* Sc<sub>2</sub>NbSi<sub>2</sub> (scandium niobium silicide) (P4/mbm): MS-PBEl cell volume 181.5 Å³, number of atoms in the cell 10
* Ti-Fe-Ni compound Ti<sub>4</sub>FeNi<sub>3</sub> (P4/mmm): EAM (force field) unit cell volume 113.0 Å³, number of atoms in the cell 8
* Pt4Al7Sn (P-43m): PET-OMAD-S (machine-learned potential) volume of the conventional unit cell 212.0 Å³, number of atoms in the cell 12
* HfNb<sub>3</sub>Ti<sub>2</sub>N<sub>6</sub> (hafnium niobium titanium nitride) (P3m1): PET-OMAD-S (machine-learned potential) unit cell volume (12 atoms) 122.6 Å³
* Y4SnGeSe2 (P2/m): r2SCAN unit cell volume (8 atoms) 209.9 Å³
* Ba<sub>3</sub>CdOP<sub>2</sub> (P4/mmm): PBEsol+U unit cell volume (7 atoms) 218.9 Å³
* cubic perovskite lead metagermanate: r2SCAN unit cell volume 56.36 Å³, number of atoms in the cell 5
* NaBi<sub>3</sub>S<sub>5</sub> (sodium bismuth sulfide) (C2/m): PBE unit-cell volume (36 atoms) 946.8 Å³
* GeO<sub>6</sub>SiSn (P2): MACE-MPA-0 (machine-learned potential) unit cell volume (9 atoms) 158.4 Å³
* LaYO<sub>2</sub> (lanthanum yttrium oxide) (R-3m): r2SCANh volume of the conventional unit cell (hexagonal axes) 250.0 Å³, number of atoms in the cell 12, volume per atom 20.84 Å³
* InGa<sub>3</sub>N<sub>4</sub> (indium gallium nitride) (P-4m2): PET-MAD-S 1.6 (machine-learned potential) unit cell volume (8 atoms) 98.73 Å³
* TiPtSi (titanium platinum silicide) (P-62m): PBEsol unit cell volume 131.4 Å³, number of atoms in the cell 9
* ScSn<sub>3</sub>As<sub>4</sub> (scandium tin arsenide) (Pm-3m): r2SCAN unit cell volume 184.8 Å³, number of atoms in the cell 8, volume per atom 23.10 Å³
* Y<sub>2</sub>CuAgSe<sub>4</sub> (yttrium copper silver selenide) (Pm): MACE-MPA-0 (machine-learned potential) volume of the unit cell (Z = 1) 202.2 Å³
* Ir-Co-Ni compound IrCo<sub>4</sub>Ni<sub>3</sub> (P3m1): r2SCAN+rVV10 unit cell volume (Z = 1) 89.86 Å³
* Y<sub>3</sub>SnC (yttrium tin carbide) (Pm-3m): r2SCAN+rVV10 conventional cell volume 115.6 Å³, number of atoms in the cell 5
* Ni-Pd compound Ni<sub>3</sub>Pd<sub>4</sub> (R-3m): r2SCAN cell volume V (hexagonal axes, Z = 3) 282.2 Å³
* Sc-Zr-Nb-Ir compound Sc<sub>2</sub>Zr<sub>4</sub>NbIr<sub>3</sub> (P4/mbm): r2SCAN cell volume V 412.8 Å³, number of atoms in the cell 20, volume per atom 20.64 Å³
* Ga<sub>3</sub>Ir<sub>3</sub>LiMg<sub>2</sub>Ni<sub>3</sub> (Imm2): HSE06 volume of the conventional unit cell (24 atoms) 310.9 Å³
* caesium tin bromide (Pbam): r2SCAN+rVV10 volume of the conventional unit cell 772.0 Å³, number of atoms in the cell 20
* AsIn<sub>6</sub>NP<sub>4</sub> (P3m1): PET-OMat-S (machine-learned potential) conventional cell volume (12 atoms) 302.0 Å³
* Zr4NO (I41md): SevenNet-0 (machine-learned potential) unit cell volume 394.5 Å³, number of formula units Z 4, volume per atom 16.44 Å³
* Ca-Cu compound CaCu<sub>5</sub> (P6/mmm): PBE volume of the conventional unit cell 92.44 Å³, number of atoms in the cell 6
* Ho-Os-Zn compound Ho<sub>4</sub>OsZn<sub>3</sub> (Im-3m): r2SCAN cell volume V (Z = 2) 334.6 Å³, volume per atom 20.91 Å³
* BaAtI (P4/nmm): r2SCAN+rVV10 volume of the unit cell (6 atoms) 267.2 Å³
* LaLuY<sub>2</sub>O<sub>6</sub> (lanthanum lutetium yttrium oxide) (Pm): LDA unit cell volume (Z = 1) 133.8 Å³, volume per atom 13.38 Å³
* Cd<sub>2</sub>Be<sub>3</sub>O<sub>5</sub> (cadmium beryllium oxide) (I-4m2): PBEsol volume of the conventional unit cell (20 atoms) 197.6 Å³
* Cd<sub>2</sub>SnBr<sub>6</sub> (cadmium tin bromide) (C2/m): PET-MAD-S 1.6+D3(BJ) (machine-learned potential) volume of the unit cell (18 atoms) 550.1 Å³
* RbLuTe<sub>2</sub> (rubidium lutetium telluride) (P6<sub>3</sub>/mmc): PBEsol unit cell volume 278.8 Å³, number of formula units Z 2
* IO<sub>6</sub>PbSc (P312): PBEsol volume of the conventional unit cell 130.9 Å³, number of atoms in the cell 9, volume per atom 14.55 Å³
* BaCd2Ge2 (I4/mmm): MACE-MPA-0 (machine-learned potential) cell volume V (Z = 2) 257.0 Å³
* SrLa<sub>2</sub>FeO<sub>6</sub> (strontium lanthanum iron oxide) (R-3): PET-OMat-S (machine-learned potential) unit cell volume (hexagonal axes) 448.4 Å³, number of atoms in the cell 30